Calculated properties

Within r2SCAN, the (100) surface of Sc2Nb3Si4 (Pnma) (ending in half a plane of Sc over Si) is found to have a tensile surface stress averaged over directions of 1.2 N/m.
Rh2USi2 (I4/mmm, no. 139) ((110) biaxial strain, ε = +2.4%) was studied in PBEsol, where its strain normal to the (110) plane equals -0.982 %.
Within HSE06, Na8HfP4 (Fd-3m) is found to have a theoretical least direct gap of 2.08 eV, a theoretical band gap with spin-orbit coupling of 2.07 eV and a theoretical least direct gap with spin-orbit coupling of 2.07 eV.
UAl2Ba3O8 (P-3m1, no. 164) was studied in r2SCAN+U, where its site moments (U) equals 1.66 μB.
Within r2SCAN+rVV10, NaAgTiCl6 (P312) is found to have a field gradient Vzz (Ti) of -0.28 ×10²¹ V/m², a field gradient's asymmetry (Ti) of 0.00, a quadrupole coupling size (Ti) of 1.68 MHz, a highest NQR line (Ti) of 0.360 MHz, a field gradient Vzz (Cl) of 7.97 ×10²¹ V/m² and a field gradient's asymmetry (Cl) of 0.78.
Within r2SCAN+U, VGa2FeO6 (C2/c, no. 15) is found to have a bulk over shear modulus of 2.48, a longitudinal sound speed of 7.12 km/s, a transverse sound speed of 3.65 km/s, a mean sound speed of 4.08 km/s, a Debye temperature of 547 K and a minimum lattice thermal conductivity of 1.6 W/(m K).
Within r2SCAN, the (110) facet of lanthanum fluoride molybdate (C2/m, no. 12) (top layer F, then O) is found to have an outer atoms move out from slab middle (F) of 0.32 Å.
Within r2SCAN, the (110) facet of ε-dititanium nitride (P4_2/mnm, no. 136) (top layer Ti, then Ti2N2) is found to have a tensile surface stress averaged over directions of 1.1 N/m.
Within HSE06, Ni3Mn2V(PO4)6 (R3) is found to have a theoretical gap of one spin of 2.43 eV.
Within PBEsol+D3(BJ), B3N2As (I-4m2, no. 119) (uniaxial [001] strain of -2.4%) is found to have a theoretical band gap of 0.85 eV.
Within r2SCAN, Mn2Sr2O4Se (Pnma, no. 62) is found to have an elastic constant (C11) of 122 GPa, an elastic constant (C12) of 37.8 GPa, an elastic constant (C13) of 65.2 GPa, an elastic constant (C22) of 145 GPa, an elastic constant (C23) of 43.8 GPa and an elastic constant (C33) of 118 GPa.
cubic BaS (100) on tetragonal AuBr (001) was studied in r2SCAN+rVV10 with HSE06 band edges, where its valence offset (film less substrate) equals 0.246 eV and its conduction offset (film less substrate) equals 0.808 eV.